Calculations on C₁₄H₁₇ClN₂ (P1̄, No. 2) with r2SCAN+rVV10 shifted to the HSE06 gap yield a principal refractive index at 589 nm (24° from b) of 1.73, a principal refractive index at 589 nm (axis inclined 39° to c) of 1.75 and an index of refraction at 51° to the a-axis for a wavelength of 589 nm of 1.89. With r2SCAN shifted to the HSE06 gap, we obtain for the rubidium lithium tin oxide Rb₂Li₁₄Sn₃O₁₄ (Immm, No. 71) a refractive index for 589 nm light polarised parallel to the a-axis of 1.75, a refractive index at 589 nm for light polarized along b of 1.75 and a c-axis refractive index at 589 nm of 1.76. With r2SCAN+rVV10 shifted to the HSE06 gap, we obtain for H2 K2 Po1 (C2/c, No. 15) an index of refraction at 33° to the a-axis for a wavelength of 589 nm of 2.07, a refractive index at 589 nm for light polarized along b of 2.12 and a principal refractive index at 589 nm (axis inclined 53° to c) of 2.13. With r2SCAN shifted to the HSE06 gap, we obtain for HgGaPaO5 (C2/c) an index of refraction at 54° to the a-axis for a wavelength of 589 nm of 1.88, a principal refractive index at 589 nm (axis inclined 26° to c) of 1.94 and a refractive index at 589 nm for light polarized along b of 2.07. With r2SCAN shifted to the HSE06 gap + spin-orbit coupling, we obtain for demicheleite-(Cl) (bismuth sulfochloride) (Pnma, No. 62) a refractive index for 589 nm light polarised parallel to the a-axis of 2.90, a refractive index at 589 nm for light polarized along b of 3.31 and a c-axis refractive index at 589 nm of 3.15. Calculations on Cl2 O2 Pu1 (Pnma, No. 62) with r2SCAN shifted to the HSE06 gap yield a refractive index for 589 nm light polarised parallel to the a-axis of 2.10, a refractive index at 589 nm for light polarized along b of 2.53 and a c-axis refractive index at 589 nm of 2.14. Calculations on C₂H₁₀Ce₂F₁₀N₂ (C2/c, No. 15) with r2SCAN+rVV10 shifted to the HSE06 gap yield a refractive index at 589 nm for light polarized along b of 1.70, an index of refraction at 27° to the a-axis for a wavelength of 589 nm of 1.72 and a principal refractive index at 589 nm (axis inclined 28° to c) of 1.73. With r2SCAN+U+rVV10 shifted to the HSE06 gap, we obtain for the potassium silver cobalt bromide K₃AgCo₂Br₈ (P3̄m1, No. 164) an index of refraction at 589 nm for light polarized perpendicular to the c-axis of 1.81 and a c-axis refractive index at 589 nm of 1.85. Calculations on Eu1 Ge2 O7 Y1 (C2, No. 5) with r2SCAN shifted to the HSE06 gap yield a principal refractive index at 589 nm (axis inclined 14° to c) of 1.73, an index of refraction at 26° to the a-axis for a wavelength of 589 nm of 1.77 and a refractive index at 589 nm for light polarized along b of 1.77. With r2SCAN shifted to the HSE06 gap, we obtain for Na2OsO5(O2) (P21) a n(589 nm) for E ⊥ bc of 1.77, a refractive index at 589 nm for light polarized along b of 1.87 and a c-axis refractive index at 589 nm of 2.14. Calculations on As2 O7 V1 Zn1 (P2₁/c, No. 14) with r2SCAN+U shifted to the HSE06 gap yield an index of refraction at 4° to the a-axis for a wavelength of 589 nm of 1.93, a n(589 nm) nearly ⊥ ab of 1.98 and a refractive index at 589 nm for light polarized along b of 2.02. With r2SCAN+rVV10 shifted to the HSE06 gap, we obtain for tantalum pentafluoride (Cc, No. 9) a c-axis refractive index at 589 nm of 1.54, a refractive index at 589 nm for light polarized along b of 1.61 and a n(589 nm) for E ⊥ bc of 1.63. With r2SCAN shifted to the HSE06 gap, we obtain for BaCuIO6 (P312) an index of refraction at 589 nm for light polarized perpendicular to the c-axis of 2.23 and a c-axis refractive index at 589 nm of 1.96. Calculations on Cu2 Mn3 O24 P6 Sn1 (P1, No. 1) with r2SCAN+U shifted to the HSE06 gap yield a n(589 nm) nearly ⊥ ab of 1.91, a principal refractive index at 589 nm (52° from b) of 2.05 and an index of refraction at 24° to the a-axis for a wavelength of 589 nm of 2.13. Calculations on CaBiAlO4 (Cmcm) with r2SCAN shifted to the HSE06 gap + spin-orbit coupling yield a refractive index for 589 nm light polarised parallel to the a-axis of 2.18, a refractive index at 589 nm for light polarized along b of 2.26 and a c-axis refractive index at 589 nm of 2.30. Calculations on the lithium barium plutonium telluride LiBaPuTe₃ (Cmcm, No. 63) with r2SCAN+rVV10 shifted to the HSE06 gap yield a refractive index for 589 nm light polarised parallel to the a-axis of 2.86, a refractive index at 589 nm for light polarized along b of 2.64 and a c-axis refractive index at 589 nm of 2.69.